Computed values

| Crystal | Space group | System | Theory | Remark | Result |
|---|---|---|---|---|---|
| Pd3Pt | Cmmm | - | r2SCAN | - | reflectance (λ = 450 nm) 69 %; reflectance (λ = 550 nm) 72 %; reflectance (λ = 633 nm) 75 %; reflectance (λ = 650 nm) 76 % |
| Ba2HfO6Pd | Fm-3m, No. 225 | - | r2SCAN | - | lattice dilation term of the bandgap temperature coefficient at 300 K -0.12 meV/K; implicit (lattice dilation) part of the zero-point bandgap correction -32 meV; band gap shift at 300 K due to zero-point and thermal lattice expansion -54 meV |
| zircon (O4SiZr) | - | niobium at the zirconium position | r2SCAN with HSE06 band edges | - | E(-1/0) - E_VBM 6.13 eV; E_CBM - E(-1/0) 0.31 eV |
| CaGa3Sc2 | P4/mmm, No. 123 | - | r2SCAN | - | calcium 3d density of states at the Fermi energy per eV per calcium atom 0.47; scandium 3d density of states at the Fermi energy per eV per scandium atom 0.88; gallium 4s density of states at the Fermi energy per eV per gallium atom 0.049; gallium 4p density of states at the Fermi energy per eV per gallium atom 0.26 |
| Ni2Si2Zr | I4/mmm, No. 139 | -1.5% biaxial strain in the (110) plane | HSE06 | - | lowest optical-branch frequency at the BZ center (negative for an imaginary mode) 168.9 1/cm |
| Co5FeHf6 | Immm, No. 71 | - | r2SCAN + spin-orbit coupling | - | MCA constant 0.058 MJ/m³; MCA energy 0.012 meV per magnetic atom; spin magnetization μ₀M 0.31 T |
| OSr | Pm-3m, No. 221 | - | r2SCAN | - | density of states effective mass for electrons 1.1 m_e; effective density of states in the conduction band at 300 K 3e+19 cm⁻³; E_CB2 − E_CB1 0.00 eV; effective mass of a hole (m*h) 0.97 m_e; density-of-states mass md* for holes 3.0 m_e; effective DOS Nv (T = 300 K) 1.3e+20 cm⁻³ |
| STe2Y2 | P-4m2, No. 115 | - | r2SCAN+rVV10 | - | formation energy per atom -1.8 eV atom⁻¹ |
| Al4As4SeZn | R3m, No. 160 | - | r2SCAN | - | mean atoms-in-molecules (AIM) basin volume for Zn 15.3 Å3; mean atoms-in-molecules (AIM) basin volume for Al 7.3 Å3; mean atoms-in-molecules (AIM) basin volume for As 37.9 Å3; mean atoms-in-molecules (AIM) basin volume for Se 32.4 Å3 |
| FeMn3Pd12 | P4/mmm, No. 123 | - | r2SCAN | - | mean atomic volume 15 Å³/atom |
| CsF4Lu | Cmcm, No. 63 | - | r2SCAN | - | cesium electric field gradient (Vzz) -7.27 ×10²¹ V/m²; asymmetry parameter η of the Cs EFG tensor 0.46; Cs quadrupolar coupling constant CQ (absolute value) 0.603 MHz; highest Cs NQR frequency 0.126 MHz; lutetium electric field gradient (Vzz) -18.7 ×10²¹ V/m²; asymmetry parameter η of the Lu EFG tensor 0.04 |
| Br6Li3Lu | C2, No. 5 | - | r2SCAN+rVV10 | - | E_above_hull 1 meV/atom; E_coh per atom 3.70 eV atom⁻¹; density 4.47 g/cm³ |
| alpha-CuGaO2 | - | silicon at the gallium position, in the growth that favours it most | r2SCAN with HSE06 band edges | further charges may be stable | defect formation energy with EF halfway between the VBM and CBM 1.50 eV |
| ordered ZnS0.5Se0.5 | Cm, No. 8 | - | HSE06@PBE | - | theoretical E_gap 2.5 eV |
| CaCuLa2 | P4mm, No. 99 | - | r2SCAN | - | Cu quadrupolar coupling constant CQ (absolute value) 5.24 MHz; highest Cu NQR frequency 2.62 MHz |
| Hf2Mg3Ni2 | Cmmm, No. 65 | - | r2SCAN | - | 5d-projected electron count per Hf site in the occupied bands 3.3; occupied Hf 5d band centre relative to EF -2.38 eV; 3d-projected electron count per Ni site in the occupied bands 8.8; occupied Ni 3d band centre relative to EF -2.51 eV |